{"compound": "ordered Ge₀.₂Si₀.₈C", "space_group": "I4̄", "system": "anion: C", "method": "r²SCAN+rVV10", "reaction energy for hydrolysis to CH₄ [eV per H₂O]": -2.05}